Simulation summary

crystal; symmetry; case; method; remark; result
Cs2MgH4; I4/mmm, #139; ε_[100] = -0.8%, uniaxial; AM05; -; lowest optical phonon at the zone centre (negative if imaginary) 61.10 cm⁻¹
wurtzite aluminum nitride; P6_3mc, #186; O_N-H_i pair; HSE06; shallow levels aren't counted; "highest stable charge 2 e; lowest stable charge 0 e"